DFT results

HfZrN2O [Cm] was studied in DFT-r2SCAN, where its volume of the unit cell equals 359.0 Å³ and its number of formula units Z equals 6.
UPdPt4 [#216] was studied in vdW-DF-cx, where its cell volume equals 406.2 Å³ and its number of formula units Z equals 4.
BaYCuTe3 [#63] was studied in r²SCAN+rVV10, where its cell volume V equals 740.9 Å³ and its number of atoms in the cell equals 24.
Rh2CuSi2 [#127] was studied in DFT-r2SCAN, where its cell volume V (10 atoms) equals 130.7 Å³.